DFT results

Fe4Mn5O12 [#2] by r2SCAN+U → formation energy relative to the convex hull 8 meV atom⁻¹, calculated density 4.90 g cm⁻³
Sc2La [#12] by DFT (r2SCAN) → density of states at the Fermi level 1.30 per eV per atom